Calculated properties

At the HSE06 + spin-orbit coupling level, electron carriers in IrBi2 [P21/c] shows a Seebeck coefficient at 900 K (doping 1e+18 per cm³) of -4 μV/K, a Seebeck coefficient at 900 K (doping 1e+19 per cm³) of -29 μV/K, a Seebeck coefficient at 900 K (doping 1e+20 per cm³) of -165 μV/K and a Seebeck coefficient at 900 K (doping 1e+21 per cm³) of -118 μV/K.

According to Boltzmann equation in r2SCAN+rVV10, chalcopyrite zinc silicon phosphide (temperature: 300, grain: 1) has a mean lattice thermal conductivity at 300 K by the Boltzmann equation in r2SCAN of 28.75 W/(m K), a lattice thermal conductivity in its worst direction at 300 K by the Boltzmann equation in r2SCAN of 28.66 W/(m K), a ratio of the best direction's lattice thermal conductivity to the worst's at 300 K by the Boltzmann equation in r2SCAN of 1.00, a mean width of the phonons, as a share of their frequency, at 300 K by the Boltzmann equation in r2SCAN of 0.63 %, a share of the lattice thermal conductivity that is tunnelling between modes at 300 K by the Boltzmann equation in r2SCAN of 0.55 % and a mean lattice thermal conductivity in grains of 1 nm at 300 K by the Boltzmann equation in r2SCAN of 0.673 W/(m K).